Simulation summary

Compound  Symmetry  Method  Remark  Result
SnBrI  P3m1  rev-vdW-DF2  -  unit cell volume (Z = 1) 111.7 Å³
MnCoPdNi  Pmm2  DFT-PBEsol  -  unit cell volume 48.81 Å³; number of formula units Z 1; volume per atom 12.20 Å³
ScNi5  Cmmm  HISS  doubtful  unit cell volume (Z = 2) 152.7 Å³; volume per atom 12.73 Å³
Ba2SrTi2O7  I4mm  r2SCAN+rVV10  -  unit cell volume 328.1 Å³; number of atoms in the cell 24
rock salt titanium nitride  -  GFN1-xTB (tight binding)  -  unit cell volume 73.40 Å³; number of formula units Z 4; volume per atom 9.175 Å³
Ba2HfTiO6  Fm-3m  PET-OMAD-S (machine-learned potential)  doubtful: the cells may differ in a second way, such as a distortion that only some of them made, so their differences needn't come from the stated change  unit cell volume (40 atoms) 535.5 Å³
ordered CdTe0.5S0.5  R3m  DFT-r2SCAN  -  unit cell volume (hexagonal axes, 12 atoms) 361.1 Å³
Cs2MgH4  Pnma  r2SCAN+rVV10  -  unit cell volume (Z = 4) 630.6 Å³; volume per atom 22.52 Å³
Cd7O3Te4  R3m  DFT-PBEsol  -  unit cell volume (hexagonal axes, 42 atoms) 1064 Å³
CaSnF6  Fm-3m  DFT-r2SCAN  -  unit cell volume (Z = 4) 598.4 Å³; volume per atom 18.70 Å³
Sr3SeO6  R-3  TM  -  unit cell volume (hexagonal axes) 417.9 Å³; number of atoms in the cell 30
CdSnTe2  P4/mmm  DFT-PBEsol  -  unit cell volume 115.6 Å³; number of formula units Z 1
PtPd2Al  P4/mmm  DFT-HSE06  -  unit cell volume 58.08 Å³; number of formula units Z 1
CdCrSi  C2  DFT-PBEsol  -  unit cell volume (Z = 6) 296.0 Å³
PbFe2HfO6  Pmn21  DFT-HSE06  not the ground state  unit cell volume 231.4 Å³; number of formula units Z 2; volume per atom 11.57 Å³
Pr3Si2O8Cl  C2/c  DFT-r2SCAN  -  unit cell volume (Z = 4) 805.8 Å³
RuCuZn2  Fm-3m  DFT-r2SCAN  -  unit cell volume (16 atoms) 205.9 Å³; volume per atom 12.87 Å³
tetragonal TaRu  -  DFT-PBE  -  unit cell volume 32.00 Å³; number of formula units Z 1
β-TaNO  P21/c  SevenNet-0 (machine-learned potential)  -  unit cell volume 131.0 Å³; number of atoms in the cell 12; volume per atom 10.92 Å³
TmMn2GeC  Cmcm  DFT-PBE  -  unit cell volume 280.2 Å³; number of formula units Z 4
beryllium telluride  F-43m  HSEsol  -  unit cell volume 175.6 Å³; number of atoms in the cell 8
Fr9SbP2  Immm  DFT-r2SCAN  -  unit cell volume (24 atoms) 1155 Å³
ScGaO3  R-3c  HISS  -  unit cell volume (hexagonal axes) 304.1 Å³; number of formula units Z 6
ordered AlSe0.5S0.5  Cm  PET-OMat-S+D3(BJ) (machine-learned potential)  -  unit cell volume 187.3 Å³; number of atoms in the cell 8
Zr3Si5Ge8  Pmm2  PW91  -  unit cell volume (Z = 1) 389.5 Å³
ZrSnO4  Pmmm  DFT-r2SCAN  -  unit cell volume (12 atoms) 150.6 Å³
LaSH  P-6m2  DFT-PBEsol  -  unit cell volume 52.77 Å³; number of formula units Z 1; volume per atom 17.59 Å³
lithium indium telluride  R3m  DFT-r2SCAN  -  unit cell volume (hexagonal axes) 396.8 Å³; number of atoms in the cell 12
Y4MgFe  C2/m  DFT-r2SCAN  -  unit cell volume 673.9 Å³; number of atoms in the cell 24
YSc2GaN4  C2/m  PET-OMAD-S (machine-learned potential)  -  unit cell volume 185.5 Å³; number of formula units Z 2
ZrPd2Au  I4/mmm  r2SCAN+SOC  -  unit cell volume (Z = 2) 133.4 Å³; volume per atom 16.67 Å³
Zn2Ga3Ge5  P-3m1  DFT-r2SCAN  -  unit cell volume 1632 Å³; number of formula units Z 8; volume per atom 20.40 Å³